DFT results

Sc5Pt2Bi (I4/mcm) by r²SCAN → conventional cell volume (32 atoms) 692.8 Å³, volume per atom 21.65 Å³
La2PdH2O2 (Cmce) by r²SCAN → conventional cell volume (28 atoms) 421.1 Å³
Al4Ga intermetallic (I4/m) by DFT-LDA → conventional cell volume 160.4 Å³, number of formula units Z 2
Cr2Mn3Ga intermetallic (P4/mmm) by r²SCAN → conventional cell volume (Z = 1) 86.16 Å³
hexagonal tungsten disilicide by GGA-PBEsol → conventional cell volume (9 atoms) 119.7 Å³
ScGaAl2N4 (scandium gallium aluminum nitride) (P3m1) by DFT-LDA → conventional cell volume 181.7 Å³, number of atoms in the cell 16
PdAu intermetallic (R-3m) by r²SCAN → conventional cell volume (hexagonal axes) 97.44 Å³, number of atoms in the cell 6
In2GaNAs2 (P3m1) by PBE+D3(BJ) → conventional cell volume (6 atoms) 134.9 Å³